- RaLaMn2O6 (P4/mmm): r2SCAN density 7.79 g/cm³, decomposition energy ΔEd (compound minus competing phases) 42 meV per atom, cohesive energy 5.64 eV per atom, electronic density of states at the Fermi level N(EF) 0.10 per eV per atom
- LiPd2Ga2 (P-3m1, #164), wavelength: 633, thickness: 10: PBE chroma in the L*a*b* color space 10, planar-surface αs 31 %, VLT of a 10 nm film 42 %, width of the energy window where the principal components of Re ε differ in sign 0.00 eV
- Ba3FeTe2I4 (P42/m): r2SCAN+rVV10 highest magnetic moment on any atom 3.33 μB, magnetization 0.00 T, ferromagnetic stabilization energy relative to the lowest competing magnetic order -1 meV per magnetic atom
- ErAgTe2 (P3m1, #156): r2SCAN volume 31.4 A^3/atom
- CaCu5-type SrPt5: PBE density 15.39 g/cm³, decomposition energy ΔEd (compound minus competing phases) -113 meV per atom, cohesive energy 5.42 eV per atom, electronic density of states at the Fermi level N(EF) 0.57 per eV per atom; vs measured: density = 16.14 g/cm³ (Cu5Ca type)
- zinc blende BN, +1% biaxial strain parallel to (001): PBEsol density 3.458 g/cm³, ⟨dNN⟩ 1.570 Å, shortest N nearest-neighbour distance 1.570 Å, distance from N to its farthest first-shell neighbor 1.570 Å, strain perpendicular to the (001) plane -0.462 %; vs measured: unstrained BN (cubic (borazon), F-43m): density = 3.45 g/cm³ (single crystal)
- Cd6As (P4/mmm): r2SCAN+rVV10 width of the energy window where the principal components of Re ε differ in sign 0.00 eV, chroma in the L*a*b* color space 1, L* 88, a* value -1, b* value 0.00, lowest principal plasma energy 6.69 eV
- LiBa2CuP2 (Pnma): r2SCAN static dielectric constant ε0 21.1
- NbF5 (C2/m): r2SCAN formation enthalpy -3.32 eV per atom; vs measured: NbF5 (monoclinic, C2/m): formation enthalpy = -1813 kJ/mol (298 K)
- Ti3ReS8 (P-6m2), at 0.5 GPa: PBE magnetization M 0.00 μB per atom
- TiPtSSe3 (P3m1, #156), neutral missing Se atom (site 3 of 3), 24-atom simulation cell: rev-vdW-DF2 DOS near EF (about ±0.4 eV) 0.380 states/eV per atom
- K2CdPbPSb (Pm, #6), superlattice with 1/1 periodicity: HSE06@PBE theoretical Eg 0.55 eV
- CuTcO4 (Fd-3m, #227): r2SCAN volume 12.9 A^3/atom
- GdCr4O12 (R3): r2SCAN+U density 3.41 g/cm³
- CuMnO2 (C2/m, #12): PBE density 5.28 g/cm³, decomposition energy ΔEd (compound minus competing phases) 51 meV per atom, cohesive energy 4.63 eV per atom; vs measured: density = 5.3 g/cm³ (crednerite)
- NaLiBa2 (Pm-3m, #221): r2SCAN formation enthalpy 0.01 eV per atom